Computed values

Ho2O2Se (space group P-3m1) was studied in DFT-r2SCAN, where its elongation of the equilibrium shape equals 1.34, its flatness of the equilibrium shape equals 1, its share of the equilibrium shape on its main form of face equals 96 %, its mean surface energy of the equilibrium shape equals 0.74 J/m², its formation energy of a 5 nm particle equals -3.341 eV per atom and its sphericity of the equilibrium shape equals 0.81.